Calculated properties

When C₆H₄Cl₂CuN₂S(100) surface in P2₁/m, monoclinic (terminated by 2 Cl over C₄N₂H₂S, from the bulk band edges) is calculated with r²SCAN+rVV10, the surface electron affinity is 5.99 eV.